Simulation summary

r2SCAN+U run on BaMnSnF6 (P3) finished: 50 K vibrational entropy = 33.3 J/(mol K), 100 K vibrational entropy = 96.3 J/(mol K), 200 K vibrational entropy = 205.2 J/(mol K), 298 K vibrational entropy = 282.6 J/(mol K), 600 K vibrational entropy = 432.0 J/(mol K), 1000 K vibrational entropy = 545.4 J/(mol K)
r2SCAN meta-GGA run on anticotunnite dimagnesium silicide (Mg2Si) finished: 50 K vibrational entropy = 4.8 J/(mol K), 100 K vibrational entropy = 21.6 J/(mol K), 200 K vibrational entropy = 57.0 J/(mol K), 298 K vibrational entropy = 82.8 J/(mol K), 600 K vibrational entropy = 132.6 J/(mol K), 1000 K vibrational entropy = 170.1 J/(mol K) [experimental value: Mg2Si (Fm-3m): standard entropy 18 cal/(mol K) (298 K)]
r2SCAN meta-GGA run on NiCuSb2 (P-3m1) finished: 50 K vibrational entropy = 17.6 J/(mol K), 100 K vibrational entropy = 56.0 J/(mol K), 200 K vibrational entropy = 114.0 J/(mol K), 298 K vibrational entropy = 151.6 J/(mol K), 600 K vibrational entropy = 220.0 J/(mol K), 1000 K vibrational entropy = 270.4 J/(mol K)
r2SCAN meta-GGA run on strontium tetrafluoroberyllate (SrBeF4) (P2_1/c) finished: 50 K vibrational entropy = 12.0 J/(mol K), 100 K vibrational entropy = 40.8 J/(mol K), 200 K vibrational entropy = 96.0 J/(mol K), 298 K vibrational entropy = 138.6 J/(mol K), 600 K vibrational entropy = 228.0 J/(mol K), 1000 K vibrational entropy = 300.6 J/(mol K)
r2SCAN+U run on La2CoCrO6 (P2_1/c) finished: 50 K vibrational entropy = 11 J/(mol K), 100 K vibrational entropy = 46 J/(mol K), 200 K vibrational entropy = 127 J/(mol K), 298 K vibrational entropy = 198 J/(mol K), 600 K vibrational entropy = 351 J/(mol K), 1000 K vibrational entropy = 473 J/(mol K)
r2SCAN meta-GGA run on grossite CA2 (CaAl4O7) finished: 50 K vibrational entropy = 6 J/(mol K), 100 K vibrational entropy = 30 J/(mol K), 200 K vibrational entropy = 101 J/(mol K), 298 K vibrational entropy = 170 J/(mol K), 600 K vibrational entropy = 336 J/(mol K), 1000 K vibrational entropy = 476 J/(mol K) [experimental value: standard entropy 178 J/(mol K) (298 K)]
r2SCAN meta-GGA run on YSc2AlS6 (R3) finished: 50 K vibrational entropy = 17 J/(mol K), 100 K vibrational entropy = 72 J/(mol K), 200 K vibrational entropy = 185 J/(mol K), 298 K vibrational entropy = 270 J/(mol K), 600 K vibrational entropy = 435 J/(mol K), 1000 K vibrational entropy = 560 J/(mol K)
r2SCAN meta-GGA run on HoPO4 (I41/amd) finished: 50 K vibrational entropy = 5.4 J/(mol K), 100 K vibrational entropy = 22.8 J/(mol K), 200 K vibrational entropy = 63.0 J/(mol K), 298 K vibrational entropy = 98.4 J/(mol K), 600 K vibrational entropy = 178.8 J/(mol K), 1000 K vibrational entropy = 249.0 J/(mol K)
r2SCAN meta-GGA run on Mn5Si2 (P4_12_12) finished: 50 K vibrational entropy = 8.4 J/(mol K), 100 K vibrational entropy = 44.1 J/(mol K), 200 K vibrational entropy = 122.5 J/(mol K), 298 K vibrational entropy = 182.0 J/(mol K), 600 K vibrational entropy = 296.8 J/(mol K), 1000 K vibrational entropy = 384.3 J/(mol K)
r2SCAN meta-GGA run on Li3LaBi2 (P-3m1) finished: 50 K vibrational entropy = 34.8 J/(mol K), 100 K vibrational entropy = 85.8 J/(mol K), 200 K vibrational entropy = 162.6 J/(mol K), 298 K vibrational entropy = 216.0 J/(mol K), 600 K vibrational entropy = 316.2 J/(mol K), 1000 K vibrational entropy = 391.2 J/(mol K)
r2SCAN meta-GGA run on BiTa7O19 (P-6c2) finished: 50 K vibrational entropy = 54 J/(mol K), 100 K vibrational entropy = 157 J/(mol K), 200 K vibrational entropy = 373 J/(mol K), 298 K vibrational entropy = 554 J/(mol K), 600 K vibrational entropy = 953 J/(mol K), 1000 K vibrational entropy = 1280 J/(mol K)
r2SCAN meta-GGA run on Y3InO6 (R-3) finished: 50 K vibrational entropy = 10 J/(mol K), 100 K vibrational entropy = 45 J/(mol K), 200 K vibrational entropy = 129 J/(mol K), 298 K vibrational entropy = 202 J/(mol K), 600 K vibrational entropy = 357 J/(mol K), 1000 K vibrational entropy = 480 J/(mol K)
r2SCAN+U run on Mn4Nb2O9 (P-3c1) finished: 50 K vibrational entropy = 16 J/(mol K), 100 K vibrational entropy = 74 J/(mol K), 200 K vibrational entropy = 201 J/(mol K), 298 K vibrational entropy = 309 J/(mol K), 600 K vibrational entropy = 537 J/(mol K), 1000 K vibrational entropy = 722 J/(mol K)
r2SCAN+rVV10 run on iron diindium tetraselenide (FeIn2Se4) (I-42m) finished: 50 K vibrational entropy = 46.2 J/(mol K), 100 K vibrational entropy = 111.3 J/(mol K), 200 K vibrational entropy = 210.0 J/(mol K), 298 K vibrational entropy = 275.1 J/(mol K), 600 K vibrational entropy = 394.1 J/(mol K), 1000 K vibrational entropy = 482.3 J/(mol K)
r2SCAN meta-GGA run on RbNa2NbO4 (I-42m) finished: 50 K vibrational entropy = 21.6 J/(mol K), 100 K vibrational entropy = 68.0 J/(mol K), 200 K vibrational entropy = 149.6 J/(mol K), 298 K vibrational entropy = 211.2 J/(mol K), 600 K vibrational entropy = 335.2 J/(mol K), 1000 K vibrational entropy = 433.6 J/(mol K)
r2SCAN meta-GGA run on Ac2Zr2O7 (Fd-3m) finished: 50 K vibrational entropy = 24 J/(mol K), 100 K vibrational entropy = 74 J/(mol K), 200 K vibrational entropy = 175 J/(mol K), 298 K vibrational entropy = 257 J/(mol K), 600 K vibrational entropy = 428 J/(mol K), 1000 K vibrational entropy = 564 J/(mol K)
r2SCAN+rVV10 run on SrTeO3·H2O (P2_1/c) finished: 50 K vibrational entropy = 17.6 J/(mol K), 100 K vibrational entropy = 52.8 J/(mol K), 200 K vibrational entropy = 114.4 J/(mol K), 298 K vibrational entropy = 162.4 J/(mol K), 600 K vibrational entropy = 265.6 J/(mol K), 1000 K vibrational entropy = 352.8 J/(mol K)
r2SCAN meta-GGA run on HfCuSn (P63mc) finished: 50 K vibrational entropy = 14.4 J/(mol K), 100 K vibrational entropy = 44.1 J/(mol K), 200 K vibrational entropy = 87.9 J/(mol K), 298 K vibrational entropy = 116.1 J/(mol K), 600 K vibrational entropy = 167.4 J/(mol K), 1000 K vibrational entropy = 205.5 J/(mol K)
r2SCAN meta-GGA run on La6WO12 (R-3) finished: 50 K vibrational entropy = 38 J/(mol K), 100 K vibrational entropy = 129 J/(mol K), 200 K vibrational entropy = 312 J/(mol K), 298 K vibrational entropy = 456 J/(mol K), 600 K vibrational entropy = 756 J/(mol K), 1000 K vibrational entropy = 990 J/(mol K) [experimental value: La6WO12 (phase not stated): standard entropy 472 J/(mol K)]
r2SCAN meta-GGA run on yttrium oxide fluoride (YOF) (Pnma) finished: 50 K vibrational entropy = 3.3 J/(mol K), 100 K vibrational entropy = 14.7 J/(mol K), 200 K vibrational entropy = 42.0 J/(mol K), 298 K vibrational entropy = 64.8 J/(mol K), 600 K vibrational entropy = 111.6 J/(mol K), 1000 K vibrational entropy = 148.8 J/(mol K)
r2SCAN meta-GGA run on Tm3PbC (Pm-3m) finished: 50 K vibrational entropy = 31.5 J/(mol K), 100 K vibrational entropy = 81.0 J/(mol K), 200 K vibrational entropy = 148.0 J/(mol K), 298 K vibrational entropy = 192.0 J/(mol K), 600 K vibrational entropy = 275.0 J/(mol K), 1000 K vibrational entropy = 338.0 J/(mol K)
r2SCAN meta-GGA run on RbCrSe2 (R3m) finished: 50 K vibrational entropy = 18.0 J/(mol K), 100 K vibrational entropy = 54.8 J/(mol K), 200 K vibrational entropy = 111.2 J/(mol K), 298 K vibrational entropy = 148.0 J/(mol K), 600 K vibrational entropy = 216.0 J/(mol K), 1000 K vibrational entropy = 266.8 J/(mol K)
r2SCAN+U run on MnPt3O6 (Cmmm) finished: 50 K vibrational entropy = 11 J/(mol K), 100 K vibrational entropy = 46 J/(mol K), 200 K vibrational entropy = 119 J/(mol K), 298 K vibrational entropy = 184 J/(mol K), 600 K vibrational entropy = 330 J/(mol K), 1000 K vibrational entropy = 450 J/(mol K)
r2SCAN meta-GGA run on bismuth magnesium titanate (Bi2MgTiO6) (P1) finished: 50 K vibrational entropy = 28 J/(mol K), 100 K vibrational entropy = 73 J/(mol K), 200 K vibrational entropy = 159 J/(mol K), 298 K vibrational entropy = 230 J/(mol K), 600 K vibrational entropy = 382 J/(mol K), 1000 K vibrational entropy = 504 J/(mol K)
r2SCAN meta-GGA run on YAuGeS3 (Pnma) finished: 50 K vibrational entropy = 37.2 J/(mol K), 100 K vibrational entropy = 87.6 J/(mol K), 200 K vibrational entropy = 165.6 J/(mol K), 298 K vibrational entropy = 219.0 J/(mol K), 600 K vibrational entropy = 319.8 J/(mol K), 1000 K vibrational entropy = 395.4 J/(mol K)
r2SCAN meta-GGA run on Cs3(NH3)4F3 (I-43d) finished: 50 K vibrational entropy = 70 J/(mol K), 100 K vibrational entropy = 172 J/(mol K), 200 K vibrational entropy = 323 J/(mol K), 298 K vibrational entropy = 436 J/(mol K), 600 K vibrational entropy = 669 J/(mol K), 1000 K vibrational entropy = 871 J/(mol K)
r2SCAN meta-GGA run on gamma-cuprous bromide (CuBr) (F-43m) finished: 50 K vibrational entropy = 19.2 J/(mol K), 100 K vibrational entropy = 42.0 J/(mol K), 200 K vibrational entropy = 72.4 J/(mol K), 298 K vibrational entropy = 91.4 J/(mol K), 600 K vibrational entropy = 125.8 J/(mol K), 1000 K vibrational entropy = 151.2 J/(mol K) [experimental value: standard entropy 96.1 J/(mol K) (cubic, 298 K)]
r2SCAN+U run on jimboite (manganese orthoborate) (Mn3(BO3)2) finished: 50 K vibrational entropy = 10 J/(mol K), 100 K vibrational entropy = 44 J/(mol K), 200 K vibrational entropy = 123 J/(mol K), 298 K vibrational entropy = 189 J/(mol K), 600 K vibrational entropy = 340 J/(mol K), 1000 K vibrational entropy = 468 J/(mol K)
r2SCAN meta-GGA run on NbGe (P2_13) finished: 50 K vibrational entropy = 4.4 J/(mol K), 100 K vibrational entropy = 18.6 J/(mol K), 200 K vibrational entropy = 44.6 J/(mol K), 298 K vibrational entropy = 62.6 J/(mol K), 600 K vibrational entropy = 96.4 J/(mol K), 1000 K vibrational entropy = 121.6 J/(mol K)
r2SCAN meta-GGA run on Gd3BiO3 (C2/m) finished: 50 K vibrational entropy = 30.1 J/(mol K), 100 K vibrational entropy = 81.2 J/(mol K), 200 K vibrational entropy = 163.1 J/(mol K), 298 K vibrational entropy = 221.2 J/(mol K), 600 K vibrational entropy = 335.3 J/(mol K), 1000 K vibrational entropy = 422.8 J/(mol K)
r2SCAN meta-GGA run on Ca2ScAlS5 (Cmc2_1) finished: 50 K vibrational entropy = 16.2 J/(mol K), 100 K vibrational entropy = 67.5 J/(mol K), 200 K vibrational entropy = 169.2 J/(mol K), 298 K vibrational entropy = 244.8 J/(mol K), 600 K vibrational entropy = 392.4 J/(mol K), 1000 K vibrational entropy = 504.9 J/(mol K)
r2SCAN meta-GGA run on BaSrGe (Pnma) finished: 50 K vibrational entropy = 29.4 J/(mol K), 100 K vibrational entropy = 67.5 J/(mol K), 200 K vibrational entropy = 115.2 J/(mol K), 298 K vibrational entropy = 144.3 J/(mol K), 600 K vibrational entropy = 196.2 J/(mol K), 1000 K vibrational entropy = 234.3 J/(mol K)